Crystal & System & Functional & Remark & Hole mobility calculated with full matrix elements [cm2/V·s] \\
\hline
TiO$_2$-II & carriers: both & full matrix elements in PBEsol, on HSE06's bands & not converged & 46 \\